Computed values

Compound; Symmetry; Case; Functional; Surface formation energy [J/m2]
monoclinic Ag2CdSnSeS3; Pc; (0 1 0)-oriented surface; r2SCAN+rVV10; 0.37